Formula	Symmetry	Method	Flat-lens zone efficiency at λ = 365 nm [%]
GaGeO₃	No. 162	Meep, on r2SCAN with the gap of HSE06	51.3